At the PET-MAD corrected by r²SCAN, by thermodynamic integration level, Zr5CuSb3 (P63/mcm, No. 193) shows a heat of fusion by a potential corrected by DFT of 303.3 kJ/mol, a change of volume on melting by a potential corrected by DFT of 9.7 % and a melting point of 2002 K. According to PET-MAD corrected by r²SCAN, by thermodynamic integration, Ca2MgWO6 (P21/c) has a heat of fusion by a potential corrected by DFT of 196 kJ/mol, a change of volume on melting by a potential corrected by DFT of 22.2 % and a melting point of 2102 K.